First-principles data

compound	symmetry	functional	remark	result
GaN6P3	P21/c	r²SCAN+rVV10	-	unit-cell volume 459.2 Å³; number of formula units Z 4
AsSb3Sr8	Amm2	DFT-PBEsol	-	unit cell volume 839.9 Å³; number of formula units Z 2
Au5Cu2Ni	P4/mmm	DFT-r2SCAN	-	unit cell volume 121.5 Å³; number of atoms in the cell 8
Mn6W2O9	P-31m	r²SCAN+U	-	volume of the conventional unit cell (Z = 1) 195.2 Å³; volume per atom 11.48 Å³
MnFeCoNi	I-4m2	DFT-PBEsol	-	volume of the conventional unit cell (Z = 2) 82.80 Å³
GaO3Ti	Pbam	r²SCAN+U	-	volume of the conventional unit cell (Z = 8) 430.0 Å³
AlIn2N4Sb	I-4	SevenNet-l3i5 (machine-learned potential)	-	cell volume V 240.0 Å³; number of atoms in the cell 16; volume per atom 15.00 Å³
GaSb	I-4m2	DFT-r2SCAN	-	unit-cell volume (Z = 2) 93.62 Å³
Sc4Si3	I-43d	DFT-r2SCAN	-	unit cell volume (Z = 4) 549.1 Å³
CoFeNi	Imm2	SevenNet-0 (machine-learned potential)	-	cell volume V (6 atoms) 66.50 Å³
Br4Cl2H2K7Rb	Cm	PET-OMat-S (machine-learned potential)	-	unit-cell volume 1087 Å³; number of formula units Z 2
MgGa2GeP4	I-42m	DFT-HSE06	-	cell volume (16 atoms) 339.0 Å³
N2SiZn	R3m	rev-vdW-DF2	-	unit cell volume (hexagonal axes, 12 atoms) 127.5 Å³; volume per atom 10.63 Å³
Al9Cu3Na	C2/m	DFT-r2SCAN	-	unit cell volume (26 atoms) 406.1 Å³
AlBCuN4P	I-4	DFT-r2SCAN	-	cell volume 138.2 Å³; number of formula units Z 2
Pb4F4I3Br	I4mm	r²SCAN+rVV10+SOC	-	cell volume 609.1 Å³; number of atoms in the cell 24
Na3SiTe3	C2/m	SevenNet-0 (machine-learned potential)	-	unit cell volume 886.4 Å³; number of atoms in the cell 28
galena (PbS)	Fm-3m	optB88-vdW	-	cell volume V 215.3 Å³; number of atoms in the cell 8
Gd2NbO5	C2/m	DFT-r2SCAN	-	cell volume V 449.6 Å³; number of formula units Z 4
Cl4W	C2/m	SCAN	-	conventional cell volume (Z = 4) 483.2 Å³
BaHgIn	C2/m	DFT-r2SCAN	-	volume of the unit cell (Z = 4) 385.2 Å³; volume per atom 32.10 Å³
Cd2Ni	Fd-3m	DFT-r2SCAN	-	cell volume 1624 Å³; number of atoms in the cell 96
GaN3Sc2	Imm2	DFT-PBEsol	doubtful: it relaxed to a cell whose proportions differ from the given one's by over 8%	unit cell volume 159.2 Å³; number of formula units Z 2; volume per atom 13.27 Å³
CaHfN2	Pmmn	DFT-PBEsol	-	unit cell volume 123.5 Å³; number of formula units Z 2; volume per atom 15.43 Å³